Computed values

C18H12Cl2N2O in P-1, triclinic | r2SCAN+rVV10 | hole mass (at 4° from c) 4.8 m_e | hole mass (at 4° from the normal to the bc plane) 30 m_e
Y2CdGe2 in P4/mbm | r²SCAN | shear modulus 52.3 GPa | Young's modulus 129 GPa | Poisson ratio 0.23 | density 6.47 g/cm³ | hydrostatic bulk modulus 80.2 GPa | universal anisotropy index 0.67
ZrTa4Ir5 in P4/mmm, tetragonal | r²SCAN | mean interband ε2 from 800 to 2500 nm 16
C4H3N5O3 in P2_1/c, monoclinic | r2SCAN+rVV10 | energy above hull 561 meV/atom | cohesive energy 4.71 eV/atom | density 1.83 g/cm³
Ta2CB in P-3m1, trigonal | LDA | energy of formation -0.15 eV/atom
Na2TlVCl6 in P1, triclinic | r2SCAN+U+rVV10 | electron mass (at 8° from [101]) 4.5 m_e | electron mass (at 22° from [10−1]) 12 m_e | electron mass (at 24° from the normal to the ac plane) 21 m_e
ScZr2Ni in Cmcm, orthorhombic | r²SCAN | electrons per atom (filled shells, Sc 3d) 1.7 | band centre from the Fermi level (filled shells, Sc 3d) -1.38 eV | electrons per atom (filled shells, Zr 4d) 3.3 | band centre from the Fermi level (filled shells, Zr 4d) -1.49 eV | electrons per atom (filled shells, Ni 3d) 8.8 | band centre from the Fermi level (filled shells, Ni 3d) -2.41 eV
Ag2CoTi2S6 in C2/m, monoclinic | r2SCAN shifted to the HSE06 gap | refractive index at long wavelengths 3.05 | electronic permittivity 9.32 | refractive index at 589 nm 3.57 | birefringence at long wavelengths 0.444 | birefringence at 589 nm 1.177 | onset of direct absorption at 1 per μm 1.57 eV
A15 Mo3Ge in Pm-3n, In substituting for Mo, 1 in 24 | SG4 (remark: doubtful: it includes the strain energy of another functional's geometry) | substitution energy 2.76 eV
alpha-P3N5 in C2/c, Si on N's site, site 8f at 0.14 0.36 0.9, in equilibrium with the phases into which the crystal would decompose | r2SCAN with HSE06 band edges | formation energy with Fermi level at valence band top (charge +3) 4.27 eV | formation energy with Fermi level at valence band top (charge +2) 4.63 eV | formation energy with Fermi level at valence band top (charge +1) 5.62 eV | formation energy with Fermi level at valence band top (charge 0) 6.78 eV | formation energy with Fermi level at valence band top (charge -1) 8.50 eV
FrYS4 in P4/nbm, tetragonal | HSE | calculated least direct gap 2.00 eV | calculated band gap with spin-orbit coupling 2.00 eV | calculated least direct gap with spin-orbit coupling 2.00 eV
Y2Ti3O9 in Pna2_1, orthorhombic | r2SCAN+rVV10 | change of the mean refractive index with pressure 1.91 10⁻³ per GPa | largest stress-optic coefficient 6.60 per TPa | largest acousto-optic figure of merit for longitudinal sound 5.09 10⁻¹⁵ s³/kg | largest Brillouin figure n⁷p²/ρv 221.2 10⁻⁹ m² s/kg